DFT results

compound & symmetry & case & theory & remark & result \\
\hline
crystalline W$_3$ZrC$_4$/amorphous HfO$_2$, with 2 O/nm² at the interface & - & - & r2SCAN with HSE06 band edges & a learned potential made the glass; doubtful & hole barrier 3.022 eV \\
Sr$_2$ScGaO$_5$ & Ima2, orthorhombic & Li substituting for Sr & r2SCAN with HSE06 band edges & further charges may be stable & unpaired electrons (charge 0) 1; unpaired electrons (charge -1) 0.00 \\
diamminemagnesium chloride & C2/m, monoclinic & Li substituting for Mg, in equilibrium with the phases into which the crystal would decompose & r2SCAN+rVV10 with HSE06 band edges & The perfect crystal gains by a distortion that a defect or a carrier set off in another calculation, so it is probably unstable at 0 K, and these numbers are for the undistorted form & formation energy with Fermi level at valence band top (charge +1) 3.88 eV; formation energy with Fermi level at valence band top (charge 0) 3.37 eV; formation energy with Fermi level at valence band top (charge -1) 4.46 eV \\
Sr$_3$Pt$_2$Ge$_4$ & C2/m, monoclinic & - & r2SCAN & metallic, and in good metals electrons carry most of the heat & bulk over shear modulus 1.94; longitudinal sound speed 3.98 km/s; transverse sound speed 2.20 km/s; mean sound speed 2.45 km/s; Debye temperature 251 K; minimum lattice thermal conductivity 0.55 W/(m K) \\
BiMgO$_3$ & P2$_1$/c, monoclinic & - & r2SCAN & - & nearest neighbours (Mg–O) 2.03 Å; nearest neighbours (Bi–O) 2.06 Å \\
yttrium ultraphosphate & C2/c, monoclinic & F substituting for O, site 8f at 0.08 0.07 0.09 & r2SCAN with HSE06 band edges & - & transition level above valence band (+1/-1) 4.34 eV; transition level below conduction band (+1/-1) 3.16 eV \\
InGa$_4$Sb$_5$ & R3m, rhombohedral & +2.4% biaxial strain in the (0001) plane & r2SCAN & - & volume 31.2 Å³ per atom \\
copper selenophosphate(101) surface & I-42m, tetragonal & terminated by a half layer of Cu, with Se and Cu beneath & r2SCAN & - & outer atoms move out from slab middle (Cu) -1.14 Å \\
TiCuB & R3m, rhombohedral & - & r2SCAN & - & volume 11.6 Å³ per atom \\
HfO$_2$ (11-1) (P2$_1$/c) covered by Ti$_5$Si$_4$ (001) (P4$_1$2$_1$2) & - & - & r2SCAN+rVV10 & - & shortest distance across 1.86 Å; interface dipole -0.120 eV \\
BaCaMgAsP & Cmc2$_1$, orthorhombic & positive charge carriers (holes) & HSE06 + SOC & - & Seebeck coefficient at 300 K (doping 1e+18 per cm³) 427 μV/K; Seebeck coefficient at 300 K (doping 1e+19 per cm³) 238 μV/K; Seebeck coefficient at 300 K (doping 1e+20 per cm³) 98 μV/K; Seebeck coefficient at 300 K (doping 1e+21 per cm³) 27 μV/K \\
Sr$_3$Fe$_2$CmO$_8$ & Amm2, orthorhombic & - & r2SCAN+U & - & largest spin moment within a sphere 6.31 μB \\